DFT results

At the HSE06 level, AuPd4In intermetallic (Cmmm) (remark: doubtful: it relaxed to a cell whose proportions differ from the given one's by over 8%) shows a cell volume V of 193.8 Å³ and a number of atoms in the cell of 12.

At the r2SCAN level, Zr6PtAg intermetallic (Pm-3) shows a cell volume V (8 atoms) of 165.8 Å³.

According to PBEsol, SrSb2SnO6 (R3) has a cell volume V (hexagonal axes, Z = 3) of 508.9 Å³ and a volume per atom of 16.96 Å³.

According to PBE, Mn5Pd10In4Sb (R-3m) has a cell volume V (hexagonal axes) of 993.6 Å³ and a number of atoms in the cell of 60.

At the r2SCAN level, BeSe (P63/mmc) shows a cell volume V of 59.36 Å³ and a number of atoms in the cell of 4.

According to SevenNet-0+D3(BJ) (machine-learned potential), LiAg2PCl6 (R3) has a cell volume V (hexagonal axes) of 936.8 Å³ and a number of formula units Z of 3.

According to HSE06, Cd3HgZn2Te6 (P3m1) has a cell volume V of 398.5 Å³, a number of formula units Z of 1 and a volume per atom of 33.21 Å³.

According to PBE+U, lithium cobalt vanadium oxide (Li3Co3VO8) (C2/m) has a cell volume V of 271.2 Å³ and a number of formula units Z of 2.

At the BEEF-vdW level, Au3In5Sb (Imm2) shows a cell volume V of 476.3 Å³, a number of atoms in the cell of 18 and a volume per atom of 26.46 Å³.

At the r2SCAN level, Ca3AgAu3 intermetallic (Imm2) shows a cell volume V (Z = 2) of 344.7 Å³.

According to r²SCAN+D3(BJ), W2SSeTe2 (P3m1) has a cell volume V of 133.1 Å³ and a number of formula units Z of 1.

At the r2SCAN level, ilmenite-type zinc metasilicate shows a cell volume V (hexagonal axes, Z = 6) of 269.9 Å³.

According to r²SCAN+D3(BJ), tantalum(IV) sulfide (R-3m) has a cell volume V (hexagonal axes) of 177.7 Å³ and a number of atoms in the cell of 9.

At the PET-MAD-S 1.6 (machine-learned potential) level, PbCd3S4 (Cm) shows a cell volume V (16 atoms) of 414.0 Å³ and a volume per atom of 25.88 Å³.

At the r²SCAN+rVV10 level, yttrium rhodium silicide (YRhSi) (P4/nmm) shows a cell volume V (6 atoms) of 111.7 Å³.

At the SevenNet-0 (machine-learned potential) level, Zn2Cd3Se3Te2 (R3m) shows a cell volume V (hexagonal axes) of 890.4 Å³ and a number of formula units Z of 3.